| crystal | space group | theory | total magnetic moment per atom [μB per atom] |
|---|---|---|---|
| LiSrBi2Br | P4/nmm | DFT (PBEsol) | 0.00 |
| tetragonal LaIrPtBeSi | P4/nmm | DFT (PBE) | 0.00 |